1. orthorhombic NiPd2B [Pmma, orthorhombic]: DFT-r2SCAN Fermi-level DOS projected onto Ni 3d orbitals (per eV per Ni atom) 0.55, Fermi-level DOS projected onto Pd 4d orbitals (per eV per Pd atom) 0.37, Fermi-level DOS projected onto B 2p orbitals (per eV per B atom) 0.19
2. rhombohedral YIr12B6 [R-3m, rhombohedral]: DFT-r2SCAN Fermi-level DOS projected onto Y 4d orbitals (per eV per Y atom) 0.41, Fermi-level DOS projected onto Ir 5d orbitals (per eV per Ir atom) 0.92, Fermi-level DOS projected onto B 2p orbitals (per eV per B atom) 0.10